DFT results

compound & symmetry & method & result \\
\hline
BaMoS3 & No. 194 & PBEsol & unit cell volume 219.7 Å³; number of formula units Z 2 \\
NiZn2Al & No. 59 & r2SCAN & unit cell volume 102.2 Å³; number of atoms in the cell 8 \\